{"compound": "ThZr₂Ge₂N", "space_group": "Pmmn, no. 59", "method": "r²SCAN", "unit cell volume (Z = 2) [Å³]": 218.9}
{"compound": "Cu2ThSb2", "space_group": "P-3m1", "method": "HISS+SOC", "unit cell volume [Å³]": 118.5, "number of atoms in the cell": 5}
{"compound": "Hf₂ZrC₃", "space_group": "P-3m1, no. 164", "method": "rev-vdW-DF2", "unit cell volume [Å³]": 75.75, "number of formula units Z": 1}
{"compound": "Ir₃Ge₇", "space_group": "Im-3m, no. 229", "method": "PET-MAD-S 1.6 (machine-learned potential)", "unit cell volume [Å³]": 662.3, "number of atoms in the cell": 40}